First-principles data

## Li₂WO₄ [P2₁/c]
HSE06 hybrid DFT results
cell volume (28 atoms): 387.0 Å³

## LiDySb₂ [P4/nmm]
r2SCAN meta-GGA results
cell volume (8 atoms): 195.3 Å³

## BaFe2Sb2 [I4/mmm]
r²SCAN+rVV10 results
cell volume: 254.5 Å³
number of atoms in the cell: 10

## S [Cmmm]
DFT (PBE) results
cell volume (2 atoms): 34.30 Å³

## Mn₆Co₅Ge [Cmmm]
r2SCAN meta-GGA results
cell volume (Z = 2): 290.8 Å³

## ZrTi₂N₃ [I4/mmm]
MACE-MPA-0 (machine-learned potential) results
cell volume: 127.9 Å³
number of formula units Z: 2
volume per atom: 10.66 Å³

## LaRhGa₃ [I4mm]
PET-OMat-S (machine-learned potential) results
cell volume: 202.1 Å³
number of formula units Z: 2

## ZrTiCu₄In₂ [P4/mmm]
r2SCAN meta-GGA results
cell volume: 124.8 Å³
number of formula units Z: 1
volume per atom: 15.60 Å³

## AlGa₃O₆ [Cm]
r2SCAN meta-GGA results
cell volume (20 atoms): 206.5 Å³

## W₁₆AgAu [C2/m]
DFT (PBEsol) results
cell volume: 571.5 Å³
number of formula units Z: 2
volume per atom: 15.87 Å³

## monoclinic Nb₆C₅
r2SCAN meta-GGA results
cell volume: 269.1 Å³
number of atoms in the cell: 22

## CdAl4O7 [C2/c]
r2SCAN meta-GGA results
cell volume (Z = 4): 584.2 Å³

## In₃GaAl₂As₆ [C222]
DFT (PBEsol) results
cell volume: 609.3 Å³
number of atoms in the cell: 24

## KLiNpTe₃ [P2₁/m]
r²SCAN+rVV10 results
cell volume (Z = 2): 409.4 Å³

## In₂AlAs₂Sb [P3m1]
PET-OMAD-S (machine-learned potential) results
cell volume: 170.0 Å³
number of atoms in the cell: 6
volume per atom: 28.33 Å³

## Mg₃TiIr₄ [P4/mmm]
BEEF-vdW results
cell volume: 121.2 Å³
number of formula units Z: 1

## Ag₃Cu₃Sn₂ [Pm]
MACE-MPA-0 (machine-learned potential) results
cell volume: 135.5 Å³
number of atoms in the cell: 8

## orthorhombic LiVPO₅
PET-OMat-S+D3(BJ) (machine-learned potential) results
cell volume: 338.0 Å³
number of atoms in the cell: 32
volume per atom: 10.56 Å³

## CaLaPd₄Ga₂ [P6̄m2]
DFT (PBEsol) results
cell volume: 154.8 Å³
number of formula units Z: 1

## TaNbW₄ [P1̄]
DFT (PBEsol) results
cell volume: 194.6 Å³
number of formula units Z: 2

## PtMoS4 [P2/m]
vdW-DF-cx results
cell volume (Z = 1): 108.9 Å³

## Al₃Ti₂ [R3̄m]
r2SCAN meta-GGA results
cell volume (hexagonal axes): 249.8 Å³
number of formula units Z: 3

## Ni₃FeS₄ [P3̄m1]
r2SCAN meta-GGA results
cell volume (8 atoms): 114.2 Å³
volume per atom: 14.27 Å³

## Zr₂Nb₃N₅ [R3̄m]
DFT (PBE) results
cell volume (hexagonal axes, 30 atoms): 338.9 Å³

## UCoGa5 [P4/mmm]
PBEsol+SOC results
cell volume: 115.5 Å³
number of atoms in the cell: 7

## Ni₅S [C2/m]
DFT (PBEsol) results
cell volume: 126.3 Å³
number of atoms in the cell: 12

## PtSi₂As₂ [P2₁/c]
r²SCAN+rVV10 results
cell volume: 181.9 Å³
number of formula units Z: 2

## Ni₃Ga₂SbO₈ [R3̄m]
r2SCAN meta-GGA results
cell volume (hexagonal axes): 454.0 Å³
number of atoms in the cell: 42

## Sr2Mn2O5 [Fmm2]
r²SCAN+U results
cell volume (36 atoms): 466.9 Å³

## brucite (Mg(OH)₂) [P3̄m1]
DFT (PBE) results
cell volume (5 atoms): 42.60 Å³

## PdPt6 [C2/m]
EAM (force field) results
cell volume (Z = 2): 209.6 Å³
volume per atom: 14.97 Å³

## Hf₃Pt₂ [P3̄m1]
r2SCAN meta-GGA results
remark: doubtful
cell volume: 105.2 Å³
number of formula units Z: 1
volume per atom: 21.04 Å³